Simulation summary

We ran r²SCAN+rVV10 on CsInS2 (R-3m) and found that its enthalpy of formation is -1.11 eV/atom.
When a two-dimensional structure of 1T-titanium(IV) selenide (P-3m1) (N = 3 layers) is calculated with PBE+D3(BJ), the cleaving energy is 0.61 J m⁻².